Computed values

With the study of a defect (r²SCAN, against HSE06's band edges, with one trapped carrier's self-interaction removed), we obtain for Na on Sr's site in SrHgO2 (R-3m) a ΔH$_f$ of the defect at E$_F$ = E$_{VBM}$ + E$_g$/2 in its most favorable growth limit of 0.91 eV.
Calculations on an In substitutional on Sn in ThSn$_2$O$_4$ (I4/mmm) with the study of a defect (r²SCAN+rVV10, against HSE06's band edges) yield a ΔH$_f$ of the defect at E$_F$ = E$_{VBM}$ + E$_g$/2 in its most favorable growth limit of 0.60 eV, a peak emission energy E$_{em}$ of 1.26 eV and a classical capture barrier of 0.93 eV.
With the study of a defect (r²SCAN, against HSE06's band edges, with one trapped carrier's self-interaction removed), we obtain for interstitial H in TaO(PO4) (C2/c) a ΔH$_f$ of the defect at E$_F$ = E$_{VBM}$ + E$_g$/2 in its most favorable growth limit of -0.72 eV.
With the study of a defect (r²SCAN+rVV10, against HSE06's band edges), we obtain for interstitial H in Cs2LiRhI6 (P-3m1) a ΔH$_f$ of the defect at E$_F$ = E$_{VBM}$ + E$_g$/2 in its most favorable growth limit of 1.55 eV and a formation energy of H_i⁺ at the VBM of 0.65 eV.
Calculations on H in an interstitial position in Y$_6$TeO$_{12}$ (R$\bar{3}$) with the study of a defect (r²SCAN, against HSE06's band edges, with one trapped carrier's self-interaction removed) yield a ΔH$_f$ of the defect at E$_F$ = E$_{VBM}$ + E$_g$/2 in its most favorable growth limit of 0.62 eV.
With the study of a defect (r²SCAN+rVV10, against HSE06's band edges), we obtain for H in an interstitial position in antifluorite sodium polonide a ΔH$_f$ of the defect at E$_F$ = E$_{VBM}$ + E$_g$/2 in its most favorable growth limit of 1.81 eV.
Calculations on a N substitutional on O in K2NiF4-type C2S with the study of a defect (r²SCAN, against HSE06's band edges) yield a ΔH$_f$ of the defect at E$_F$ = E$_{VBM}$ + E$_g$/2 in its most favorable growth limit of 1.18 eV.
Calculations on P on S's site in BaAg2S2 (P-3m1) with the study of a defect (r²SCAN, against HSE06's band edges) yield a ΔH$_f$ of the defect at E$_F$ = E$_{VBM}$ + E$_g$/2 in its most favorable growth limit of 2.95 eV.
With the study of a defect (r²SCAN+rVV10, against HSE06's band edges), we obtain for a Te substitutional on I in LaMgI$_5$ (Cmcm) a ΔH$_f$ of the defect at E$_F$ = E$_{VBM}$ + E$_g$/2 in its most favorable growth limit of 0.93 eV.
Calculations on a P substitutional on S in InGaS$_3$ (Cmc2$_1$) with the study of a defect (r²SCAN+rVV10, against HSE06's band edges, with one trapped carrier's self-interaction removed) yield a ΔH$_f$ of the defect at E$_F$ = E$_{VBM}$ + E$_g$/2 in its most favorable growth limit of 1.28 eV, an acceptor-related photoluminescence band maximum ħω_max of 1.16 eV and a classical capture barrier of 0.70 eV.
With the study of a defect (r²SCAN+rVV10, against HSE06's band edges), we obtain for H in an interstitial position in cesium hexabromoselenate(IV) (Cs$_2$SeBr$_6$) (Fm$\bar{3}$m) a ΔH$_f$ of the defect at E$_F$ = E$_{VBM}$ + E$_g$/2 in its most favorable growth limit of 1.01 eV.
With the study of a defect (r²SCAN+rVV10, against HSE06's band edges), we obtain for H in an interstitial position in ZrRhAs (F$\bar{4}$3m) a ΔH$_f$ of the defect at E$_F$ = E$_{VBM}$ + E$_g$/2 in its most favorable growth limit of 1.90 eV and a formation energy of H_i⁺ at the VBM of 1.06 eV.